First-principles data

With HSE06 with spin–orbit coupling, we obtain for electrons in alpha-GaGeTe a thermopower at 300 K for a doping level of 1e+18 cm⁻³ of -480 μV/K, a thermopower at 300 K for a doping level of 1e+19 cm⁻³ of -285 μV/K, a thermopower at 300 K for a doping level of 1e+20 cm⁻³ of -114 μV/K and a thermopower at 300 K for a doping level of 1e+21 cm⁻³ of -22 μV/K.
Calculations on LiZnScN2 [P3m1] with DFT-r2SCAN yield a shear modulus of 123 GPa and a Young's modulus of 296 GPa.
Calculations on orthorhombic Sr₂MnAlO₅ [Ima2] with r²SCAN+U yield an E_above_hull of 3 meV/atom and a volumetric mass density of 4.75 g/cm³.
Calculations on triclinic C₁₃H₁₃N₃O₃ [P1̄] with DFT-HSE06 yield a theoretical bandgap energy of 2.0 eV.
With DFT-HSE06, we obtain for monoclinic Na₃Li₂TcO₆ [C2/m] a theoretical E_g^dir of 2.75 eV and a theoretical E_g (with SOC) of 2.65 eV.
With BLYP+SOC, we obtain for rhombohedral LaPt₂Al [R3̄m] a theoretical bandgap energy of 0.0 eV.
Calculations on hexagonal CaLaGa [P6₃/mmc] with DFT-r2SCAN (remark: metallic, and in good metals electrons carry most of the heat) yield a ratio of bulk modulus to shear modulus of 1.47, a P-wave velocity V_P of 4.11 km s⁻¹, a shear sound velocity of 2.45 km s⁻¹, a Debye velocity of 2.72 km s⁻¹, a characteristic Debye temperature Θ of 264 K and a theoretical minimum κ_L of 0.53 W/mK.
Calculations on tetragonal TaCo₄Al₃ [I4/mmm] with DFT-r2SCAN yield a net magnetization of 0.3 Bohr magnetons per atom.
Calculations on Sr2SF2 [P-3m1] with DFT-r2SCAN yield a net magnetization of 0.0 Bohr magnetons per atom.
With DFT-r2SCAN, we obtain for La5Au3Al17 [I4mm] a theoretical bandgap energy of 0.0 eV.
With DFT-r2SCAN, we obtain for trigonal KCoZnH₆ [P312] an E_above_hull of 0.0 meV/atom, a cohesive energy E_c of 2.50 eV atom⁻¹ and a volumetric mass density of 2.93 g/cm³.
With DFT-r2SCAN, we obtain for Pd2As [P-62m] an imaginary part of the dielectric constant due to interband transitions at 3 eV of 11 and an imaginary part of the dielectric constant due to interband transitions at 5 eV of 6.6.
Calculations on a F_O center in L-SbOF [Pnma] with r²SCAN+rVV10 with HSE06 band edges yield a transition level ε(+/0) measured from the VBM of 2.77 eV, a donor ionization energy (+/0) of 1.42 eV, an acceptor ionization energy (0/−) of 2.90 eV and a transition level ε(0/−) measured down from the CBM of 1.28 eV.
With r²SCAN+rVV10, we obtain for monoclinic Ba₃Ga₂As₄ [C2/c] a ratio of bulk modulus to shear modulus of 2.73, a P-wave velocity V_P of 3.47 km s⁻¹, a shear sound velocity of 1.72 km s⁻¹, a Debye velocity of 1.93 km s⁻¹, a characteristic Debye temperature Θ of 185 K and a theoretical minimum κ_L of 0.40 W/mK.
Calculations on a BaPd(010)/Ta₂Ni(110) junction with r²SCAN+rVV10 yield a work of separation of 2.08 J m-2, a shortest film–substrate distance of 2.73 Å and an interfacial contact potential of -1.81 eV.
Calculations on orthorhombic Nb₂Cr₄Si₅ [Ibam] with DFT-r2SCAN yield a net magnetization of 0.0 Bohr magnetons per atom.
With DFT-r2SCAN, we obtain for ZnIn6SbO12 [R-3] a volumetric mass density of 6.82 g/cm³, an E_hull (compound itself excluded from the hull) of 89 meV/atom, a cohesive energy E_c of 4.32 eV atom⁻¹ and a DOS at E_F of 0.06 per eV per atom.
With r²SCAN+rVV10, we obtain for monoclinic ZnAl₂Te₂Se₂ [C2] a gravimetric heat capacity at constant volume (298 K) of 0.303 kJ/(kg K).
Calculations on SnO2 [Pbca] with rigid-ion Morse (force field) (remark: doubtful: this method may have relaxed the cell to another structure than the given one) yield a lowest Γ-point phonon frequency excluding acoustic modes (imaginary reported as negative) of 76.03 1/cm.
With HSE03+SOC, we obtain for a (11-20) film of Co₂NiSi₃ (t_film ≈ 8 Å, surface ∥ parent {110}_cubic, outermost Co → Mn) an E_vac − E_F of 4.8 eV.
Calculations on triclinic C₁₂H₁₄O₁₀ [P1̄] with r²SCAN+rVV10 yield a mean C Bader volume of 7.9 Å3, a mean H Bader volume of 4.3 Å3 and a mean O Bader volume of 16.1 Å3.
Calculations on the (310) surface of Sr2Rh7P6 [P-421m] with DFT-r2SCAN yield an E_surf of 1.3 J m-2.
With DFT-r2SCAN, we obtain for orthorhombic Cr₃N [C222₁] a chromium 3d occupation number per atom of 4.9, an occupied Cr 3d band center relative to the Fermi level of -2.23 eV, a nitrogen 2p occupation number per atom of 4.2 and an occupied N 2p band center relative to the Fermi level of -6.20 eV.
With DFT-r2SCAN, we obtain for hexagonal Nb₃B₂As [P6₃/mmc] a size of the As NMR quadrupolar coupling C_Q of 36.1 MHz and a highest As NQR frequency of 18.1 MHz.
With r²SCAN with HSE06 band edges, we obtain for a Li_Cd center in trigonal ordered Cd₀.₂Zn₀.₈S [P3m1] (1a site, fractional coordinates 0, 0, 0.21, growth limit where the defect forms most readily) (remark: further charges may be stable) a midgap formation energy of -0.47 eV.
With r²SCAN+rVV10, we obtain for K2PdSe2 [Immm] a mean on-site force constant Φ_ii of K of 33 N/m, a mean on-site force constant Φ_ii of Pd of 166 N/m and a mean on-site force constant Φ_ii of Se of 104 N/m.
Calculations on the (001) surface plane of orthorhombic BaCa₁₄Mg [Amm2] (terminated by BaCa₂Mg over 4 Ca) with DFT-r2SCAN yield an E_vac − E_F of 2.6 eV.
Calculations on orthorhombic Hf₂N₂Se [Immm] with HSE06+BSE yield a median optical transition energy of 5.229 eV.
Calculations on tetragonal CuMoF₆ [I4/mmm] with r²SCAN+U yield a valence band edge splitting ΔE_v between spin channels of 0.24 eV and an opposite-spin CBM relative to the overall CBM of 1.37 eV.
Calculations on the S 2p3/2 core level of monoclinic BiSc₃S₆ [P2₁/m] with DFT-HSE06 yield a binding energy E_B (E_VBM = 0) of 159.82 eV.
Calculations on rhombohedral ordered Sr₀.₅Ca₀.₅Br [R3̄m] (uniaxial strain ε = +3% along [11̄00]) with DFT-PBEsol yield a lowest Γ-point phonon frequency excluding acoustic modes (imaginary reported as negative) of 33.21 1/cm.
With DFT-HSE06, we obtain for a neutral V_Ba center in hexagonal BaCuAs [P6₃/mmc] (24-atom host supercell, chemical potentials taken from the elemental phases) (remark: doubtful: it includes the strain energy of another functional's geometry) a defect formation enthalpy ΔH_f of 4.1 eV.